First-principles data

CrPSe3 (0 0 1) (P21/m, no. 11), terminated by PSe over 2 Se
functional: r²SCAN+rVV10
vertical relaxation of surface phosphorus (negative towards the centre of the slab): 0.00 angstrom
vertical relaxation of surface selenium (negative towards the centre of the slab): 0.01 angstrom

MgGa2GeN4 (I-42m), (001) surface, ending in half a plane of Ga over 2 N
functional: r²SCAN
vertical relaxation of surface gallium (negative towards the centre of the slab): -0.52 angstrom